First-principles data

trigonal Li2PbF6 [P321, #150]; HSE (remark: doubtful: it includes the strain energy of another functional's geometry); E_form -2.46 eV atom⁻¹
Cu3Au-type TiPt3; r²SCAN; average on-site IFC (Ti) 111 N/m; average on-site IFC (Pt) 181 N/m
triclinic C9H12Cu2N8O3 [P-1, #2]; r2SCAN+rVV10; compression modulus 16 GPa
Cu3(AsO4)2 [P-1]; r²SCAN; pressure dependence ∂νi/∂P of the highest-frequency vibration 1.3 cm-1/GPa; Grüneisen constant of the highest-frequency vibration 0.08; lowest Grüneisen parameter among modes from 50 cm-1 upward -0.6; bulk modulus 50 GPa
monoclinic SrLa2C6 [P2_1/c, #14], temperature: 300; r²SCAN; lattice contribution to the thermal conductivity at 300 K, maximized over direction (Boltzmann equation, r2SCAN functional) 3.67 W m-1 K-1; r2SCAN-BTE orientationally averaged lattice thermal conductivity at 300 K in the isotopically pure limit 3.21 W m-1 K-1; proportion of heat-carrying phonon scattering due to four-phonon interactions in an r2SCAN BTE calculation at 300 K 17.2 %; phonon MFP at 50% of cumulative κL at 300 K from the Boltzmann transport equation with r2SCAN 27.2 nm; κph,a (300 K, r2SCAN BTE) 3.66 W m-1 K-1; phonon thermal conductivity along b at 300 K from r²SCAN Boltzmann transport calculations 2.50 W m-1 K-1
hexagonal Ca2NI [P6_3/mmc, #194], holes; HSE06 with spin–orbit coupling; thermopower at 300 K for a doping level of 1e+18 cm⁻³ 419 uV/K; thermopower at 300 K for a doping level of 1e+19 cm⁻³ 228 uV/K; thermopower at 300 K for a doping level of 1e+20 cm⁻³ 82 uV/K; thermopower at 300 K for a doping level of 1e+21 cm⁻³ 69 uV/K
orthorhombic Y6Pt5Cu [Immm, #71]; r²SCAN; interband ε2 at 0.5 eV 62; interband ε2 at 0.75 eV 20; interband ε2 at 1 eV 9.9; interband ε2 at 1.25 eV 7.3; interband ε2 at 1.5 eV 7.7; interband ε2 at 2 eV 8.6
rhombohedral Ca4Co3Ir3Pb2 [R-3m, #166]; PBEsol+DMFT; largest local d moment surviving at long times in the paramagnet 1.120 μB; largest instantaneous d-shell moment m_inst 1.661 μB; quasiparticle mass enhancement 3.283